Simulation summary

SrO$_{2}$ (strontium dioxide) (Pnma, No. 62), +1.6% biaxial strain in the (001) plane | HSE06+BSE | E$_{b}$^exc of the direct-exciton ground state 2.560 eV
Al$_{2}$Ag$_{2}$Se$_{3}$S (110) surface (C2, No. 5), outermost layer Ag, subsurface Se, from the bulk band edges | HSE06 | surface electron affinity 3.71 eV
Sc$_{5}$Rh$_{6}$Au intermetallic (Immm, No. 71) | r2SCAN | width of the energy range where the principal components of Re ε differ in sign 0.00 eV | average interband dielectric loss factor ε″ over the 800–2500 nm band 39
NiC$_{2}$O$_{4}$ (nickelous oxalate) (P2$_{1}$/c, No. 14) | r2SCAN+U | Néel temperature 50 K | magnetic transition temperature from mean-field theory (MFT) 69 K | Curie-Weiss temperature θ$_{CW}$ -67 K | magnon bandwidth 18 meV | max. magnon speed 11 km/s | spin-wave velocity along the slowest direction 5.4 km/s
RhIrZnSn (F-43m) | r2SCAN | Rh-4d N(E$_{F}$) per eV per Rh atom 0.88 | Ir-5d N(E$_{F}$) per eV per Ir atom 0.59 | Zn-3d N(E$_{F}$) per eV per Zn atom 0.006 | Sn-5s N(E$_{F}$) per eV per Sn atom 0.043 | Sn-5p N(E$_{F}$) per eV per Sn atom 0.27
francium potassium manganese fluoride (Fr$_{2}$KMnF$_{6}$) (I4/mmm, No. 139) | r2SCAN+U | zz component of the Fr electric-field-gradient tensor in its principal axis system 6.59 ×10²¹ V/m² | η$_{Q}$(Fr) 0.00 | zz component of the K electric-field-gradient tensor in its principal axis system -1.40 ×10²¹ V/m² | η$_{Q}$(K) 0.00 | K NQCC (absolute value) 2.04 MHz | max. NQR freq. (K) 1.02 MHz
RbAlW2O8 (P-3m1) | r2SCAN shifted to the HSE06 gap | E$_{onset}$ (direct absorption, α = 1/μm) 6.37 eV | computed optical absorption onset relative to E$_{g}$ 0.06 eV | E$_{onset}$ (direct absorption, α = 10/μm) 6.52 eV | α$_{dir}$(589 nm) 0.00 per μm | limiting efficiency of a 0.5-micrometre-thick solar cell based on the direct absorption spectrum 0.0 %
Sr$_{2}$Pt$_{2}$Cu intermetallic (Immm, No. 71) | r2SCAN | (ρλ)_max (worst transport axis) 31.6 ×10⁻¹⁶ Ω m²